First-principles data

1. Sn2VS5Se (P3m1): PBEsol+DMFT electronic specific heat coefficient 53.325 mJ/(mol K²)
2. AlTi3N (Pm-3m): PBEsol+DMFT electronic specific heat coefficient 12.005 mJ/(mol K²)
3. Ni3Sr2 (Cmce): PBEsol+DMFT electronic specific heat coefficient 8.705 mJ/(mol K²)
4. Y2Si (P-62m): r2SCAN distance to the convex hull 35 meV/atom, cohesive energy of the solid 4.97 eV per atom, DOS at EF 0.35 per eV per atom, bare Sommerfeld coefficient 2.49 mJ/(mol K²), ρ_calc 4.48 g/cc
5. B21O24N5 (R32): r²SCAN, harmonic, at constant volume (remark: relaxed again to a c axis 10% shorter than its try's) CV(298 K) from r2SCAN harmonic phonons 585 J/(mol K)
6. Ru3V2Y (P4/mmm), on the lattice of YNb2Ru3: PBEsol+DMFT electronic specific heat coefficient 22.740 mJ/(mol K²)
7. Ba4Zr3O10 (I4/mmm): r2SCAN vibrational entropy at 50 K 42 J/(mol K), vibrational entropy at 100 K 141 J/(mol K), vibrational entropy at 200 K 316 J/(mol K), vibrational entropy at 298 K 450 J/(mol K), vibrational entropy at 600 K 719 J/(mol K), vibrational entropy at 1000 K 930 J/(mol K)
8. Pt2VS6 (C2/m), on the lattice of SnPt2S6: PBEsol+DMFT electronic specific heat coefficient 44.568 mJ/(mol K²)
9. La12Al5Sn (Immm): r2SCAN distance to the convex hull 64 meV/atom, cohesive energy of the solid 4.13 eV per atom, DOS at EF 0.86 per eV per atom, bare Sommerfeld coefficient 36.5 mJ/(mol K²), ρ_calc 5.39 g/cc, SOC-corrected formation energy -0.335 eV per atom
10. Ir5SrGe3 (P63/m): PET-MAD, harmonic, on a structure that the potential relaxed and DFT didn't MLIP ratio of the top to the bottom of the first phonon gap (1 if gapless) 1, ZPE (MLIP) 27.8 meV/atom, harmonic lattice entropy at 298 K from ML force field phonons 325.8 J/(mol K)
11. Al3Ti10Sb3 (P-62m): PBEsol+DMFT at 600 K with a fixed double counting proportion of states on the magnetic ions at the poorer edge of the DMFT band gap, defined as 0 if the gap is absent or set by a broad band 0.00 %, electronic heat capacity coefficient by DMFT 36.3 mJ/(mol K²)
12. CdMgSi2As4 (I-4): r²SCAN, quasi-harmonic to first order, at constant pressure, with the electrons' part, if any Cp(300 K) from r2SCAN 180.0 J/(mol K)